DFT results

We ran r2SCAN+U on NiNb2O6 (nickel niobium oxide) (P1) and found that its net magnetic moment μ is 0.0 μ_B/atom.
When PdV2Te6 (palladium vanadium telluride) (C2/m) is calculated with r2SCAN+rVV10, the net magnetic moment μ is 0.0 μ_B/atom.
When Rb3LiMn2ScF11 (Fmmm) is calculated with r2SCAN+U, the net magnetic moment μ is 0.0 μ_B/atom.
When KCoIO6 (P312) is calculated with r²SCAN, the net magnetic moment μ is 0.0 μ_B/atom.